Calculated properties

r2SCAN predicts that Y12Ni6Bi (space group Im-3, no. 204) has a mean Bader charge (Ni) of -1.92 e and a mean Bader charge (Bi) of -2.06 e. r2SCAN+U+rVV10 predicts that Bi2CuF12 (space group P-1, no. 2) has a mean Bader charge (Bi) of 3.00 e, a mean Bader charge (Cu) of 1.52 e and a mean Bader charge (F) of -0.63 e. r2SCAN gives Pd5Sn2 (space group Cccm) a mean Bader charge (Pd) of -0.31 e and a mean Bader charge (Sn) of 0.78 e. r2SCAN predicts that PrPtSb (space group P6_3mc, no. 186) has a mean Bader charge (Pr) of 1.68 e, a mean Bader charge (Pt) of -1.32 e and a mean Bader charge (Sb) of -0.36 e. r2SCAN+U+rVV10 gives KTi2Cl6 (space group C2/m, no. 12) a mean Bader charge (K) of 0.88 e, a mean Bader charge (Ti) of 1.76 e and a mean Bader charge (Cl) of -0.73 e. r2SCAN+rVV10 gives Sr2ZnAsP (space group Cmc21) a mean Bader charge (Sr) of 1.41 e, a mean Bader charge (Zn) of 0.38 e, a mean Bader charge (As) of -1.54 e and a mean Bader charge (P) of -1.66 e. r2SCAN predicts that SrAg4Ga2 (space group Cmmm, no. 65) has a mean Bader charge (Sr) of 1.42 e, a mean Bader charge (Ag) of -0.29 e and a mean Bader charge (Ga) of -0.13 e. r2SCAN predicts that RbGd3F10 (space group P63mc) has a mean Bader charge (Rb) of 0.92 e, a mean Bader charge (Gd) of 2.36 e and a mean Bader charge (F) of -0.80 e. r2SCAN+rVV10 gives GaV2Te4 (space group C2/m, no. 12) a mean Bader charge (Ga) of 0.54 e, a mean Bader charge (V) of 1.13 e and a mean Bader charge (Te) of -0.70 e. r2SCAN predicts that Ti3Zn7 (space group C2/m, no. 12) has a mean Bader charge (Ti) of 1.14 e and a mean Bader charge (Zn) of -0.49 e. r2SCAN predicts that Fe2Zn (space group P-3m1, no. 164) has a mean Bader charge (Fe) of 0.00 e and a mean Bader charge (Zn) of -0.01 e. r2SCAN predicts that CaLa3In2 (space group Pmma, no. 51) has a mean Bader charge (Ca) of 1.19 e, a mean Bader charge (La) of 0.95 e and a mean Bader charge (In) of -2.02 e. r2SCAN gives Ba4CaInAl5 (space group P-6m2) a mean Bader charge (Ba) of 1.04 e, a mean Bader charge (Ca) of 1.30 e, a mean Bader charge (In) of -2.17 e and a mean Bader charge (Al) of -0.66 e. r2SCAN predicts that Ca2CrNi3P4 (space group P-4m2) has a mean Bader charge (Ca) of 1.39 e, a mean Bader charge (Cr) of 0.85 e, a mean Bader charge (Ni) of -0.08 e and a mean Bader charge (P) of -0.85 e. r2SCAN gives Ba2PdGa3 (space group Pmm2, no. 25) a mean Bader charge (Ba) of 1.23 e, a mean Bader charge (Pd) of -0.99 e and a mean Bader charge (Ga) of -0.49 e. r2SCAN gives SrPt2Cu3 (space group P6/mmm, no. 191) a mean Bader charge (Sr) of 1.40 e, a mean Bader charge (Pt) of -0.82 e and a mean Bader charge (Cu) of 0.08 e.